Simulation summary

1. MgIrGe [Pnma]: r²SCAN states at the Fermi level per eV per atom of its element (Ir 5d) 0.46, states at the Fermi level per eV per atom of its element (Ge 4s) 0.043, states at the Fermi level per eV per atom of its element (Ge 4p) 0.39
2. InTe [Fm-3m], -1% uniaxial strain along [111]: HSE06 lowest optical phonon at the zone centre (negative if imaginary) 79.14 cm⁻¹